Compound, Space group, Functional, Result
germanium(IV) oxide (GeO₂), F222, DFT-PBE, volume of the conventional unit cell 1875 Å³; number of formula units Z 24
La₂MgN₂, I4/mmm, optB86b-vdW, volume of the conventional unit cell 191.8 Å³; number of atoms in the cell 10; volume per atom 19.18 Å³